DFT results

| Crystal | Symmetry | Theory | Result |
|---|---|---|---|
| CoCrGe | P6_3/mmc, no. 194 | HSE06 | cell volume V (6 atoms) 78.75 Å³; volume per atom 13.12 Å³ |
| InCuV | P4/nmm, no. 129 | PET-OMat-S (machine-learned potential) | unit cell volume (Z = 2) 94.23 Å³ |
| SF7B | I23, no. 197 | r2SCAN+rVV10 | volume of the unit cell 1782 Å³; number of atoms in the cell 72; volume per atom 24.75 Å³ |
| PrLuO3 | Pnma | r²SCAN | volume of the unit cell 288.6 Å³; number of formula units Z 4 |
| KSbS3 | C2/c, no. 15 | r2SCAN+rVV10 | cell volume V 1191 Å³; number of formula units Z 8 |
| Mg3Ni5Pt | P6322 | r²SCAN | volume of the unit cell 483.8 Å³; number of formula units Z 4 |
| HfTaSe2Te2 | Cm | PBE+D3(BJ) | volume of the conventional unit cell (Z = 4) 592.4 Å³; volume per atom 24.68 Å³ |
| IrSiS | P2_1/c, no. 14 | r2SCAN+rVV10 | volume of the unit cell 189.8 Å³; number of atoms in the cell 12 |
| BaHfSe3 | Amm2 | SCAN | unit cell volume 281.2 Å³; number of formula units Z 2 |
| BaSb2O6 | P6_3/mcm, no. 193 | r²SCAN | unit cell volume 285.1 Å³; number of atoms in the cell 18 |
| SrBrI | P4/nmm, no. 129 | GGA-PBEsol | cell volume (6 atoms) 199.8 Å³; volume per atom 33.30 Å³ |
| InB4Sb5 | R3m, no. 160 | rev-vdW-DF2 | unit-cell volume (hexagonal axes) 642.2 Å³; number of formula units Z 3 |